LDA predicts that AuHfTi (P4/nmm, No. 129) has a unit cell volume of 105.7 Å³, a number of atoms in the cell of 6 and a volume per atom of 17.62 Å³.
GAM gives Hg4MgSe2Te3 (R3m, No. 160) a unit cell volume (hexagonal axes) of 1081 Å³ and a number of formula units Z of 3.
PBE predicts that AgRb5Se3 (P-62m, No. 189) has a unit cell volume of 383.2 Å³, a number of atoms in the cell of 9 and a volume per atom of 42.58 Å³.
PBEsol predicts that HfZr3Ag2 (P4mm) has a unit cell volume of 122.4 Å³ and a number of formula units Z of 1.
PBE predicts that Ru2Lu7Te2 (Imm2, No. 44) has a unit cell volume (Z = 2) of 552.9 Å³ and a volume per atom of 25.13 Å³.
r2SCAN predicts that pyrite-type platinum diarsenide has a unit cell volume (Z = 4) of 217.0 Å³.
PBEsol gives AlGa3P2Sb2 (Cmm2, No. 35) a unit cell volume of 387.3 Å³ and a number of formula units Z of 2.
r2SCAN predicts that W2HfN4 (Pbcn, No. 60) has a unit cell volume of 314.4 Å³ and a number of atoms in the cell of 28.
r2SCAN+rVV10 predicts that arsenic telluride (P21/c, No. 14) has a unit cell volume (20 atoms) of 617.0 Å³.
r2SCAN gives NiFe3 (P4/mbm, No. 127) a unit cell volume of 93.04 Å³ and a number of atoms in the cell of 8.
PBEsol gives Zn3Si2GeP6 (C2, No. 5) a unit cell volume of 455.9 Å³ and a number of atoms in the cell of 24.
r2SCAN predicts that CuCAsS (R3m, No. 160) has a unit cell volume (hexagonal axes) of 247.6 Å³ and a number of formula units Z of 3.
r2SCAN predicts that MgTiRh2 (Fm-3m) has a unit cell volume of 231.7 Å³ and a number of formula units Z of 4.
SevenNet-0 (machine-learned potential) predicts that Bi8NaKO12I2 (Immm, No. 71) has a unit cell volume of 1254 Å³ and a number of formula units Z of 2.
PBE gives NiRb2Cl6 (Fm-3m, No. 225) a unit cell volume (36 atoms) of 1021 Å³.
PBE predicts that barium hexaboride (Pm-3m, No. 221) has a unit cell volume of 77.74 Å³, a number of formula units Z of 1 and a volume per atom of 11.11 Å³.
r2SCAN gives Zr4Sn2CN (P-3m1) a unit cell volume (8 atoms) of 141.4 Å³ and a volume per atom of 17.67 Å³.
PBE predicts that PdPt3Ge2Si2 (Pm) has a unit cell volume of 128.5 Å³ and a number of atoms in the cell of 8.
PET-OMat-S (machine-learned potential) predicts that HgCdSeTe (P3m1, No. 156) has a unit cell volume of 134.2 Å³ and a number of formula units Z of 1.
HSE06+D3 predicts that sanmartinite (zinc tungstate) has a unit cell volume (Z = 2) of 129.5 Å³.
r2SCAN gives Rh5Sr2B4 (Fmmm, No. 69) a unit cell volume (44 atoms) of 627.4 Å³.
r2SCAN predicts that Au2V (P6/mmm, No. 191) (remark: not the ground state; doubtful) has a unit cell volume of 48.59 Å³ and a number of formula units Z of 1.
LDA+U predicts that SnHfSr2O6 (I4/m, No. 87) has a unit cell volume of 261.4 Å³, a number of formula units Z of 2 and a volume per atom of 13.07 Å³.
r2SCAN gives AlReHf2 (Fm-3m, No. 225) a unit cell volume (Z = 4) of 288.3 Å³ and a volume per atom of 18.02 Å³.